Simulation summary

Calculations on MgTeO4 (space group P2_1/c) with r2SCAN+rVV10 yield a D_calc of 5.41 g cm⁻³, a decomposition energy (negative if stable) of -54 meV atom⁻¹ and an atomization energy per atom of 4.46 eV/atom.

With r2SCAN+rVV10, we obtain for RhOSe (space group P21/c) a D_calc of 7.70 g cm⁻³, an atomization energy per atom of 4.35 eV/atom and a DOS(E_F) of 0.091 per eV per atom.

Calculations on amorphous Ge44Nb32Si24 oxide with r2SCAN+rVV10 (remark: a learned potential made the glass; the cells have voids) yield a material density of 3.45 g cm⁻³.

With r2SCAN, we obtain for La3RhO7 (space group Cmcm) a D_calc of 6.64 g cm⁻³, a decomposition energy (negative if stable) of 23 meV atom⁻¹ and an atomization energy per atom of 6.19 eV/atom.

Calculations on La2ZnO4 (space group Pnma) with r2SCAN yield a D_calc of 5.61 g cm⁻³, a decomposition energy (negative if stable) of 37 meV atom⁻¹ and an atomization energy per atom of 6.02 eV/atom.

Calculations on AuSiNS (space group Pccn) with r2SCAN+rVV10 yield a D_calc of 6.68 g cm⁻³, a decomposition energy (negative if stable) of 96 meV atom⁻¹ and an atomization energy per atom of 4.78 eV/atom.

Calculations on ordered Ta0.5Nb0.5O2 (space group C2/m) with r2SCAN yield a D_calc of 8.07 g cm⁻³, a decomposition energy (negative if stable) of 13 meV atom⁻¹ and an atomization energy per atom of 7.16 eV/atom.

Calculations on BaCu2P4 (space group Fddd) with r2SCAN yield a D_calc of 4.91 g cm⁻³, a decomposition energy (negative if stable) of -39 meV atom⁻¹, an atomization energy per atom of 3.92 eV/atom and a DOS(E_F) of 0.11 per eV per atom.

With PBEsol, we obtain for BaSeWO6 (space group P3) a D_calc of 5.854 g cm⁻³, an average nearest-neighbor distance of 1.860 Å, a cell parameter a of 5.435 Å, a length of lattice vector c of 5.501 Å and an average of the 3 shortest interatomic distances from the Se site of 1.761 Å.

With r2SCAN+rVV10, we obtain for Ba3GeO (space group Pnma) a D_calc of 5.46 g cm⁻³, a decomposition energy (negative if stable) of -34 meV atom⁻¹ and an atomization energy per atom of 4.28 eV/atom.

Calculations on amorphous Fe63P20Si17 with r2SCAN (remark: a learned potential made the glass) yield a material density of 6.560 g cm⁻³, an average CN of 11.5, a mean bond length ⟨d⟩ of 2.531 Å and an energy of formation of -0.139 eV/atom.

Calculations on Li6MgO4 (space group Fd-3m) with r2SCAN yield a D_calc of 2.14 g cm⁻³, a decomposition energy (negative if stable) of 89 meV atom⁻¹ and an atomization energy per atom of 4.12 eV/atom.

With r2SCAN, we obtain for ordered SnS0.625Se0.125Te0.25 (space group P2/m) a D_calc of 5.608 g cm⁻³, an average nearest-neighbor distance of 2.939 Å, a cell parameter a of 7.330 Å, a unit cell dimension b of 4.235 Å, a length of lattice vector c of 13.98 Å and a lattice parameter β (conventional cell) of 99.91 deg.

Calculations on amorphous Ge46S54 with r2SCAN+rVV10 (remark: a learned potential made the glass) yield a material density of 3.470 g cm⁻³, a Young's modulus (Y) of 31.266 GPa, an average CN of 2.880, a mean bond length ⟨d⟩ of 2.318 Å and an energy of formation of -0.200 eV/atom.

With r2SCAN, we obtain for ZnMnSnO4 (space group P4_122) a D_calc of 5.96 g cm⁻³, a decomposition energy (negative if stable) of 17 meV atom⁻¹ and an atomization energy per atom of 4.55 eV/atom.

Calculations on amorphous S0.36Ge0.34Te0.3 with r2SCAN+rVV10 (remark: a learned potential made the glass) yield a material density of 4.15 g cm⁻³.